Simulation summary

With r²SCAN+rVV10, we obtain for HgCd₃O₂F₄ [Ibca, orthorhombic] a shear modulus of 20 GPa and a Young's modulus of 56 GPa.
Calculations on TlFeSe₂ [C2/m, monoclinic] with r²SCAN+rVV10 yield a shear modulus of 8.3 GPa, a Young's modulus of 22.4 GPa, a Poisson ratio of 0.35, a density of 6.70 g/cm³, a hydrostatic bulk modulus of 24.7 GPa and a universal anisotropy index of 5.0.
With DFT (r2SCAN), we obtain for Cu₄AlSi [Amm2, orthorhombic] a shear modulus of 75 GPa and a Young's modulus of 193 GPa.
Calculations on ZrFe₄Sb [F4̄3m, cubic] with DFT (r2SCAN) yield a shear modulus of 73.3 GPa, a Young's modulus of 190 GPa, a Poisson ratio of 0.29, a density of 8.18 g/cm³, a hydrostatic bulk modulus of 152 GPa and a universal anisotropy index of 0.21.
Calculations on ZrP₂ [Pnma, orthorhombic] with DFT (r2SCAN) yield a shear modulus of 85 GPa and a Young's modulus of 209 GPa.
Calculations on AcMg2Si2 [P4/mmm] with DFT-PBEsol yield a shear modulus of 51 GPa and a Young's modulus of 122 GPa.
Calculations on Cr(SO₄)F [P1̄, triclinic] with r²SCAN+U yield a shear modulus of 38.6 GPa, a Young's modulus of 95.6 GPa, a Poisson ratio of 0.24, a density of 3.39 g/cm³, a hydrostatic bulk modulus of 54.0 GPa and a universal anisotropy index of 3.7.
Calculations on YSn₃S₆ [P2₁/m, monoclinic] with DFT (r2SCAN) yield a shear modulus of 15.0 GPa, a Young's modulus of 39.1 GPa, a Poisson ratio of 0.31, a density of 4.35 g/cm³, a hydrostatic bulk modulus of 27.0 GPa and a universal anisotropy index of 7.2.
Calculations on WPd9Zn2 [P4/mmm] with DFT (r2SCAN) yield a shear modulus of 67.3 GPa, a Young's modulus of 180 GPa, a Poisson ratio of 0.34, a density of 12 g/cm³, a hydrostatic bulk modulus of 184 GPa and a universal anisotropy index of 0.89.
With DFT (r2SCAN), we obtain for tetragonal MnFeAs a shear modulus of 52.0 GPa, a Young's modulus of 132 GPa, a Poisson ratio of 0.27, a density of 7.03 g/cm³, a hydrostatic bulk modulus of 96.3 GPa and a universal anisotropy index of 0.49.
With DFT (r2SCAN), we obtain for Hf₆FeIn₂ [P6̄2m, hexagonal] a shear modulus of 54.2 GPa, a Young's modulus of 140 GPa, a Poisson ratio of 0.29, a density of 12 g/cm³, a hydrostatic bulk modulus of 113 GPa and a universal anisotropy index of 0.43.
Calculations on monoclinic trirutile CrTa₂O₆ with r²SCAN+U yield a shear modulus of 82.3 GPa, a Young's modulus of 213 GPa, a Poisson ratio of 0.29, a density of 8.10 g/cm³, a hydrostatic bulk modulus of 169 GPa and a universal anisotropy index of 0.81.